DFT results

Y4ScMg5 in P4/mmm | r2SCAN meta-GGA | energy above hull: 6 meV/atom | cohesive energy: 3.00 eV/atom | states at Fermi level: 0.94 per eV per atom | unenhanced Sommerfeld coefficient: 22.2 mJ/(mol K²) | density: 3.23 g/cm³
BaAl(PO4)2 in P-3m1 | r2SCAN meta-GGA | energy above hull: 71 meV/atom | cohesive energy: 5.67 eV/atom | states at Fermi level: 0.36 per eV per atom | unenhanced Sommerfeld coefficient: 10.1 mJ/(mol K²) | density: 3.62 g/cm³